Computed values

Q: What does r²SCAN+U give for AlKMn3O8 [Cm, no. 8]?
A: The CBM effective mass is 9.00 m0.

Q: What does DFT (r2SCAN) give for Cs2Ge2O3 [R-3m, no. 166]?
A: The CBM effective mass is 0.30 m0.

Q: What does revTPSS give for CdHfN2 [R-3m, no. 166]?
A: The CBM effective mass is 0.20 m0.

Q: What does r²SCAN+U+rVV10 give for CrF3·3H2O [R3m, no. 160]?
A: The CBM effective mass is 4.60 m0.

Q: What does DFT (r2SCAN) give for AgLiNd4O8 [Cmmm, no. 65]?
A: The CBM effective mass is 1.20 m0.